DFT results

NiAl in Pnma, #62 | DFT (r2SCAN) | unit cell volume (8 atoms) 95.12 Å³
SnGe<sub>6</sub>Si in Cm, #8 | PET-OMAD-S (machine-learned potential) | unit cell volume 380.8 Å³ | number of formula units Z 2
In<sub>7</sub>AlSb<sub>8</sub> in F-43m, #216 | DFT-PBEsol | unit cell volume 2170 Å³ | number of formula units Z 4 | volume per atom 33.90 Å³
Cs<sub>2</sub>MgI<sub>4</sub> in I4/mmm, #139 | DFT-PBEsol | unit cell volume (14 atoms) 625.2 Å³
Ni2Cu in P-3m1 | DFT (r2SCAN) | unit cell volume (Z = 1) 32.37 Å³
IrNb<sub>9</sub>Se<sub>20</sub> in P-1, #2 | r2SCAN+rVV10 | unit cell volume 669.6 Å³ | number of formula units Z 1
BaSrSnGe in Amm2, #38 | HSE12s | unit cell volume (8 atoms) 275.0 Å³ | volume per atom 34.38 Å³
Li<sub>4</sub>ThSe<sub>4</sub> in C2/m, #12 | DFT (r2SCAN) | unit cell volume 445.7 Å³ | number of atoms in the cell 18